Computed values

Formula	Space group	Method	Result
Bi3SbSeTe5	Cm	GFN1-xTB (tight binding)	conventional cell volume (20 atoms) 592.1 Å³
Ag₂Au₂InLa	Imm2	MACE-MPA-0 (machine-learned potential)	unit-cell volume (12 atoms) 258.8 Å³
Nd₂O₄	C2/m	r2SCAN meta-GGA	cell volume V (12 atoms) 174.8 Å³
sellaite (magnesium fluoride)	-	PBE+D4	conventional cell volume (Z = 2) 68.92 Å³